Calculated properties

According to PET-OMAD-S (machine-learned potential), monoclinic SnSiGe4N8 (#12) has a unit cell volume (28 atoms) of 285.5 Å³ and a volume per atom of 10.20 Å³.

According to PET-OMat-S (machine-learned potential), AgSbSe (C2/m) has a unit cell volume of 319.9 Å³ and a number of formula units Z of 4.

According to LDA, trigonal BaInSnH (#156) has a volume of the unit cell of 98.34 Å³ and a number of atoms in the cell of 4.

According to PBE, rhombohedral Co3PdSi4 (#146) has a unit cell volume (hexagonal axes) of 281.3 Å³, a number of formula units Z of 3 and a volume per atom of 11.72 Å³.

At the PET-OMat-S (machine-learned potential) level, trigonal TiCrN2 (#156) shows a unit cell volume of 45.73 Å³ and a number of formula units Z of 1.

At the r2SCAN level, ScZrTi2As2 (I4mm) shows a cell volume (Z = 2) of 212.8 Å³.

At the r2SCAN level, Ta2Nb3W (Cmmm) shows a cell volume of 422.9 Å³ and a number of atoms in the cell of 24.

At the LDA level, cubic ScTiAl6 (#225) shows a volume of the conventional unit cell (32 atoms) of 501.3 Å³.